Simulation summary

CHGNet 0.3.0 (machine-learned potential) gives ZnHF in Pmn21 a volume of the unit cell (Z = 2) of 63.06 Å³. rigid-ion Morse (force field) predicts that MgCo7O8 in P3m1 (remark: not the ground state) has a unit cell volume (16 atoms) of 191.8 Å³. r2SCAN meta-GGA predicts that MnNi4Rh in C2/m, no. 12 has a unit cell volume of 280.6 Å³ and a number of formula units Z of 4. DFT (PBEsol) gives Cd3MnS4 in Pmm2, no. 25 a cell volume V of 187.5 Å³ and a number of atoms in the cell of 8. DFT (PBEsol) predicts that TaCo3 in I4/mmm, no. 139 has a unit cell volume of 186.9 Å³ and a number of atoms in the cell of 16. N12 gives Ba2SrPbTe4 in P2/m a unit cell volume of 311.7 Å³, a number of formula units Z of 1 and a volume per atom of 38.96 Å³. WC gives Pb6SiO8 in F-43m, no. 216 a conventional cell volume (60 atoms) of 1179 Å³. r2SCAN+rVV10 predicts that K3Y3TiSe8 in R-3m, no. 166 has a unit cell volume (hexagonal axes) of 1313 Å³ and a number of formula units Z of 3. PET-OMat-S (machine-learned potential) predicts that Ta3CN2 in Cm has a unit cell volume (Z = 4) of 281.9 Å³. BEEF-vdW gives TiV2SiC4 in P3m1, no. 156 a unit cell volume (Z = 1) of 93.69 Å³. PET-OMat-S (machine-learned potential) predicts that HfFe6Ga6 in Immm, no. 71 has a unit-cell volume of 357.9 Å³ and a number of atoms in the cell of 26. r2SCAN+rVV10 gives V3PdSb3 in P3, no. 143 a conventional cell volume (70 atoms) of 1361 Å³ and a volume per atom of 19.44 Å³. r2SCAN meta-GGA gives Y2NbRu2 in Immm a unit-cell volume (Z = 2) of 210.7 Å³. DFT (PBEsol) predicts that TaNbO5 in Cm, no. 8 has a unit cell volume (14 atoms) of 248.0 Å³. r2SCAN+rVV10 gives BaPtZn in P4/nmm, no. 129 a cell volume V (Z = 2) of 147.4 Å³ and a volume per atom of 24.57 Å³. r2SCAN meta-GGA predicts that HfMoN2 in R-3m, no. 166 has a cell volume V (hexagonal axes, 12 atoms) of 130.7 Å³. r2SCAN+rVV10 predicts that Pt2Se3 in R-3m has a unit cell volume (hexagonal axes, 30 atoms) of 607.5 Å³. SevenNet-l3i5 (machine-learned potential) gives ZrTiS4 in P21/m a unit cell volume of 232.9 Å³ and a number of atoms in the cell of 12. r2SCAN meta-GGA predicts that Pr3ScCo8Sb8 in P4/mmm, no. 123 has a volume of the conventional unit cell of 395.4 Å³ and a number of atoms in the cell of 20. r2SCAN meta-GGA predicts that HfZr2Bi3 in Cmcm has a conventional cell volume of 602.4 Å³, a number of formula units Z of 4 and a volume per atom of 25.10 Å³. r2SCAN+rVV10 gives Cs2AgNbTe4 in Fddd, no. 70 a unit cell volume of 2578 Å³ and a number of atoms in the cell of 64. SCAN predicts that Sn2PbSi5 in P-42m, no. 111 has a cell volume V of 203.8 Å³, a number of atoms in the cell of 8 and a volume per atom of 25.48 Å³. optB88-vdW gives LaGa2Si2 in P-3m1 a unit cell volume (Z = 1) of 110.7 Å³. DFT (PBEsol) gives Hf2TaCN2 in Pm, no. 6 a volume of the unit cell (Z = 2) of 135.0 Å³. r2SCAN meta-GGA gives NiCuAl2 in P4/mmm, no. 123 a cell volume (4 atoms) of 49.09 Å³. r2SCAN meta-GGA gives HfNbInC in P-3m1, no. 164 a unit cell volume (Z = 2) of 133.4 Å³. r2SCAN meta-GGA gives Ti6Al2C in P-62m, no. 189 a conventional cell volume (Z = 1) of 135.3 Å³ and a volume per atom of 15.03 Å³. r2SCAN meta-GGA gives Li5Tm3Mg2N6 in C2/m, no. 12 a cell volume (32 atoms) of 349.8 Å³. DFT (PBEsol) predicts that AgInSb in Fmmm, no. 69 has a unit cell volume (24 atoms) of 549.1 Å³ and a volume per atom of 22.88 Å³. r2SCAN meta-GGA gives La3LuIn4 in P4/mmm, no. 123 a unit cell volume of 234.4 Å³ and a number of atoms in the cell of 8. PET-OMat-S (machine-learned potential) gives Al5P4Bi in I-4, no. 82 a unit cell volume of 455.5 Å³ and a number of formula units Z of 2. r2SCAN meta-GGA gives CdAl4As4S in Cm, no. 8 a cell volume V of 463.4 Å³ and a number of formula units Z of 2.